With r2SCAN, we obtain for orthorhombic TaMnAl [Imma] a net magnetic moment of 0.00 μB per formula unit.
With LDA, we obtain for Sr2TiRuO6 [P4/mmm] (remark: doubtful) a net magnetic moment of 0.21 μB per formula unit.
Calculations on V2Mo2O11 [P-1] with r2SCAN yield a net magnetic moment of 0.00 μB per formula unit.
With r2SCAN, we obtain for Ba5Ni2VO10 [I4/mmm] (remark: another spin order may be lower) a magnetic moment of 4.05 μB/formula unit.
Calculations on monoclinic Ca3GeSe2S2 [Cc] with r²SCAN+rVV10 yield a net moment of 0.00 μB/formula unit.
Calculations on CdI2-type cobalt(II) iodide with r²SCAN+D3 (remark: D3 may have made this false; in its own antiferromagnetic order) yield a net magnetic moment of 0.00 μB per formula unit.
With PBE, we obtain for Sc2Cu2Be15 [C2/m] a net moment per formula unit of 0.00 μB.
Calculations on trigonal Cd2OF2 [P-3m1] with r²SCAN+rVV10 yield a magnetic moment of 0.00 μB/formula unit.
Calculations on cubic Cu3Ir4O12 [Im-3] with r2SCAN (remark: the magnetic order is undecided) yield a magnetic moment of 5.16 μB per formula unit.
Calculations on CuAsSe2 [Pnma] with HSE06+D3 yield a magnetic moment of 0.00 μB/formula unit.
Calculations on orthorhombic Mn2Ni5Si [Pbam] with r2SCAN yield a total magnetic moment per formula unit of 10.05 μB.
With r²SCAN+U+rVV10, we obtain for NiAs2O4 [P42/mbc] a magnetic moment of 0.00 μB per formula unit.
Calculations on trigonal Co2PdPtNi2 [P3m1] with PBEsol (remark: another spin order may be lower) yield a total spin moment per formula unit of 5.51 μB.
Calculations on hexagonal LaSI (lanthanum sulfide iodide) [P63mc] with r²SCAN+D4 yield a total magnetic moment per formula unit of 0.00 μB.
With r²SCAN-L, we obtain for orthorhombic FeCo2PdNi4 [Pmmm] (remark: another spin order may be lower) a magnetic moment of 9.27 μB per formula unit.
Calculations on tetragonal Hf2TiO6 [P42/mnm] with HSE06 yield a net magnetic moment per formula unit of 0.00 μB.